Within PBE+D3(BJ), Sr5Ge3H (I4/mcm) is found to have a unit-cell volume of 1037 Å³, a number of atoms in the cell of 36 and a volume per atom of 28.82 Å³.

Within PBEsol, Pb2SnTiO6 (P4/mmm) is found to have a cell volume (Z = 1) of 128.1 Å³.

NaRhS2 (R-3m) was studied in r2SCAN, where its conventional cell volume (hexagonal axes) equals 211.7 Å³, its number of formula units Z equals 3 and its volume per atom equals 17.64 Å³.

Within r2SCAN, Y6Pd16In7 (Fm-3m) is found to have a volume of the conventional unit cell (116 atoms) of 2238 Å³.

Co3ZnGa2 (P4/mmm) was studied in SevenNet-0 (machine-learned potential), where its unit cell volume (6 atoms) equals 71.56 Å³.

Within r2SCAN, MgS (F-43m) is found to have a conventional cell volume of 181.5 Å³ and a number of formula units Z of 4.

Ta3PdAu2 (P4/mmm) was studied in SOGGA11, where its conventional cell volume equals 102.9 Å³ and its number of formula units Z equals 1.

NaSn2As2 (R-3m) was studied in r2SCAN+rVV10, where its unit cell volume (hexagonal axes) equals 381.8 Å³, its number of atoms in the cell equals 15 and its volume per atom equals 25.45 Å³.

Ca3BN3 (P4/mmm) was studied in LDA, where its cell volume V equals 97.31 Å³ and its number of formula units Z equals 1.

InAl3GaBP6 (Cm) was studied in r2SCAN, where its volume of the unit cell equals 473.2 Å³ and its number of atoms in the cell equals 24.

Within PET-OMAD-S+D3(BJ) (machine-learned potential), Sb4Se3SI4 (Pm) is found to have a unit cell volume (12 atoms) of 332.3 Å³.

Within PBEsol, PbSi5 (P2_1/m) is found to have a cell volume (Z = 2) of 272.0 Å³ and a volume per atom of 22.67 Å³.

NaBiS2 (P4/mmm) was studied in PBE, where its cell volume equals 93.16 Å³ and its number of formula units Z equals 1.

Na2Co3Al2O9 (C2/m) was studied in r2SCAN+U, where its unit cell volume (Z = 2) equals 355.8 Å³.

Zr6Cr3Ir2Au (Cmmm) was studied in r2SCAN+rVV10, where its unit cell volume (24 atoms) equals 426.6 Å³.

Within vdW-DF2, Sr2AlNbO6 (Fm-3m) is found to have a volume of the unit cell (40 atoms) of 502.8 Å³.

NaH2N (Cm) was studied in HSE06, where its unit cell volume (8 atoms) equals 78.95 Å³.

CrMoO4 (Cmmm) was studied in r2SCAN, where its volume of the conventional unit cell equals 249.1 Å³, its number of formula units Z equals 4 and its volume per atom equals 10.38 Å³.

Ca2Se3 (I4_1md) was studied in PET-OMat-S (machine-learned potential), where its cell volume V (Z = 4) equals 505.2 Å³.

(H2SO4)2(N3S4)(HSO4) (P1) was studied in PBE+D3, where its unit cell volume (27 atoms) equals 376.6 Å³ and its volume per atom equals 13.95 Å³.

Within LDA, InTaO4 (Cmmm) is found to have a cell volume V of 144.0 Å³, a number of atoms in the cell of 12 and a volume per atom of 12.00 Å³.

Within SevenNet-l3i5 (machine-learned potential), YInAlN3 (P21) is found to have a cell volume V (Z = 2) of 175.0 Å³ and a volume per atom of 14.59 Å³.

Within r2SCAN, Hf4FeZn (P4/mcc) is found to have a unit cell volume of 227.5 Å³, a number of formula units Z of 2 and a volume per atom of 18.96 Å³.

Within r2SCAN+D4, Ge2TeSe (Pmc2_1) is found to have a cell volume V of 211.3 Å³ and a number of formula units Z of 2.

AuIn (P4/nmm) was studied in PET-OMAD-S (machine-learned potential), where its unit cell volume equals 81.85 Å³ and its number of atoms in the cell equals 4.

Mg4ZnSeTe4 (Cm) was studied in PBEsol, where its unit cell volume (20 atoms) equals 614.6 Å³ and its volume per atom equals 30.73 Å³.

Ta3Mo (P4/nmm) was studied in MACE-MPA-0 (machine-learned potential), where its unit cell volume (8 atoms) equals 140.4 Å³.

Within r2SCAN+rVV10, α-SrSiO3 (C2/c) is found to have a volume of the conventional unit cell of 883.2 Å³ and a number of formula units Z of 12.

Within r2SCAN, Mg8Al15OsO32 (R-3m) is found to have a cell volume V (hexagonal axes) of 1608 Å³ and a number of formula units Z of 3.

Within PBE+D3(BJ), ε-InSe (P-6m2) is found to have a volume of the conventional unit cell of 234.6 Å³ and a number of atoms in the cell of 8.

BaFe3(PO4)3 (Imma) was studied in r2SCAN+U, where its volume of the unit cell equals 950.0 Å³, its number of formula units Z equals 4 and its volume per atom equals 12.50 Å³.

Ge2PtS4Se2 (P-3m1) was studied in LDA, where its unit cell volume equals 169.2 Å³ and its number of atoms in the cell equals 9.